Calculated properties

## TiSe2Cl2 (P-1)
rVV10 results
formation enthalpy: -1.17 eV atom⁻¹